First-principles data

Sc2VON2 [Immm] / DFT-r2SCAN / ρ_calc: 4.82 g/cm³ / energy relative to competing phases: 77 meV per atom / cohesive energy per atom: 6.48 eV/atom
cubic CrTeI [F-43m] / r²SCAN+rVV10 / ρ_calc: 5.69 g/cm³ / energy relative to competing phases: -6 meV per atom / cohesive energy per atom: 3.11 eV/atom
orthorhombic Sc4GaS2 (scandium gallium sulfide) [Cmcm] / r²SCAN+rVV10 / ρ_calc: 3.83 g/cm³ / energy relative to competing phases: 5 meV per atom / cohesive energy per atom: 5.20 eV/atom / DOS at E_F: 0.62 per eV per atom
monoclinic Au2Rb2Cs2AsP [Pm] / DFT-r2SCAN / ρ_calc: 5.664 g/cm³ / average distance from each atom to its closest neighbor: 3.004 angstrom / length of lattice vector a: 6.561 angstrom / unit-cell parameter b: 6.653 angstrom / c-axis length: 6.638 angstrom / conventional unit cell angle β: 108.6 °
Ba2O(O2) [C2/m] / DFT-r2SCAN / ρ_calc: 5.77 g/cm³ / energy relative to competing phases: 10 meV per atom / cohesive energy per atom: 4.87 eV/atom
ZnSiN2 [I-42d] / DFT-HSE06 / ρ_calc: 4.921 g/cm³ / average distance from each atom to its closest neighbor: 1.820 angstrom / length of lattice vector a: 4.448 angstrom / c-axis length: 8.288 angstrom / average distance from the Zn site to its 4 nearest neighbors: 2.044 angstrom
Hf2Co [I4/mcm] / DFT-r2SCAN / ρ_calc: 12.85 g/cm³ / energy relative to competing phases: 63 meV per atom / cohesive energy per atom: 6.03 eV/atom / DOS at E_F: 0.67 per eV per atom
monoclinic Ag2SiTe3 [P21/c] / DFT-PBEsol / ρ_calc: 6.218 g/cm³ / average distance from each atom to its closest neighbor: 2.605 angstrom / length of lattice vector a: 7.088 angstrom / unit-cell parameter b: 7.264 angstrom / c-axis length: 14.64 angstrom / conventional unit cell angle β: 117.4 °
melt-quenched amorphous Sb32Te68 / r²SCAN+rVV10 (remark: a learned potential made the glass) / volumetric mass density: 5.894 g/cm³ / modulus of elasticity: 20.818 GPa / average coordination number: 2.624 / average bond length: 2.902 angstrom / formation energy per atom (E_form): 0.018 eV/atom
melt-quenched amorphous Ge30Si10S48.6Se11.4 / a learned potential / volumetric mass density: 3.041 g/cm³ / number density: 37.235 atoms/nm³ / average coordination number: 2.750
V2O5 [P4/n] / r²SCAN+U+rVV10 / ρ_calc: 3.58 g/cm³ / energy relative to competing phases: -57 meV per atom; vs observed: V2O5 (Pmmn): density 3.34 g/cm³
melt-quenched amorphous 72.4Ta2O5–27.6HfO2 (mol%) / r²SCAN+rVV10 (remark: a learned potential made the glass) / density d: 7.83 g/cm³
melt-quenched amorphous 34.2In2O3–44.3SnO2–21.5HfO2 (mol%) / r²SCAN+rVV10 (remark: a learned potential made the glass) / volumetric mass density: 7.177 g/cm³ / modulus of elasticity: 117.611 GPa / ⟨CN_cation⟩: 5.829 / average bond length: 2.116 angstrom / formation energy per atom (E_form): -2.105 eV/atom
tetragonal NiCoPdMoGe2 [P4mm], superlattice, 1/1 stacking / DFT-r2SCAN / ρ_calc: 9.517 g/cm³ / average distance from each atom to its closest neighbor: 2.410 angstrom / length of lattice vector a: 3.642 angstrom / c-axis length: 12.24 angstrom / average distance from Ni to its 12 nearest neighbors: 2.591 angstrom / average distance from Co to its 12 nearest neighbors: 2.563 angstrom
monoclinic CrV3O8 (chromium vanadium oxide) [C2] / r²SCAN+U / ρ_calc: 4.54 g/cm³ / energy relative to competing phases: 15 meV per atom
Y2ScZrO5N [R3m] / DFT-r2SCAN / ρ_calc: 4.89 g/cm³ / energy relative to competing phases: 66 meV per atom / cohesive energy per atom: 7.15 eV/atom